Computed values

Mg2ZnO3 in Immm, No. 71, +1.6% uniaxial strain along [001]
functional: GGA-PBEsol
energy relative to the unstrained cell: 1.748 meV/atom
uniaxial stress, positive in tension: 4.082 GPa

C20H18CdN2O10 in P-1, No. 2
functional: HSE
theoretical band gap: 3.08 eV

La5RuIn in P4/mmm
functional: r²SCAN
mean Bader basin volume (La): 28.2 Å³
mean Bader basin volume (Ru): 32.3 Å³
mean Bader basin volume (In): 42.3 Å³

Fe4Co2GeSi in P-4m2, No. 115
functional: r²SCAN
bulk modulus: 193 GPa

ScIr2PdB in P4/mmm, No. 123
functional: r²SCAN
mean interband ε2 from 800 to 2500 nm: 28

Ca2Ag3ZnAl4 in P-4m2, No. 115
functional: r²SCAN
states at the Fermi level: 0.40 per eV per atom

ZrTiCo in Imma, No. 74
functional: r²SCAN
mean Bader basin volume (Zr): 16.1 Å³
mean Bader basin volume (Ti): 12.9 Å³
mean Bader basin volume (Co): 19.4 Å³

Mn3(PO4)2 in P21/c, No. 14
functional: r2SCAN+U
largest atomic moment: 4.29 μB
magnetisation: 0.00 T
lead of parallel spins over the best other order: -16 meV per magnetic atom

TaGe in P213, No. 198
functional: r²SCAN
volume: 16.7 Å³/atom

19H-SiC in P3m1, No. 156
functional: r²SCAN
shear modulus: 202 GPa
Young's modulus: 469 GPa
Poisson ratio: 0.16
density: 3.22 g/cm³
hydrostatic bulk modulus: 228 GPa
universal anisotropy index: 0.13
experiment: SiC (phase not stated): shear modulus = 170 GPa (polycrystal, 298 K), density = 3.16 g/cm³ (ceramic, 293 K, sintered), bulk modulus = 226 GPa (ceramic, ultrasonic pulse-echo); SiC (α, P63mc): Young's modulus = 400 GPa (ceramic, sintered), Poisson's ratio = 0.19 (ceramic)

Al2Ti2O7 in C2/c, No. 15
functional: revTPSS
remark: doubtful: it includes the strain energy of another functional's geometry
formation energy: -2.93 eV/atom

Sr5Ga in P4/mmm, No. 123
functional: r²SCAN
nearest neighbours (Sr–Ga): 3.39 Å
nearest neighbours (Sr–Sr): 3.74 Å